Within r²SCAN, rhombohedral Ti9B4C7 (space group R-3m) is found to have a conventional cell volume (hexagonal axes, 60 atoms) of 579.6 Å³.
hexagonal WTaTiC3 (space group P-6) was studied in BEEF-vdW, where its volume of the unit cell (6 atoms) equals 66.19 Å³ and its volume per atom equals 11.03 Å³.
trigonal InAl5As3P3 (space group P3m1) was studied in CHGNet 0.3.0 (machine-learned potential), where its unit cell volume equals 274.4 Å³ and its number of formula units Z equals 1.
Within PBE, monoclinic Ge2TeS (space group Cm) is found to have a conventional cell volume of 198.7 Å³ and a number of formula units Z of 2.
tetragonal YNiSi (space group P4/nmm) was studied in vdW-DF-cx, where its unit cell volume (6 atoms) equals 104.1 Å³.
Within PET-OMAD-S (machine-learned potential), monoclinic Ga6AlN2As5 (space group Cm) is found to have a volume of the conventional unit cell of 525.1 Å³ and a number of formula units Z of 2.
orthorhombic Pt2B (space group Pnnm) was studied in SCAN+rVV10, where its conventional cell volume equals 76.08 Å³ and its number of atoms in the cell equals 6.
Within r²SCAN, tetragonal YMn2Ge2 (space group I4/mmm) is found to have a conventional cell volume (Z = 2) of 181.4 Å³.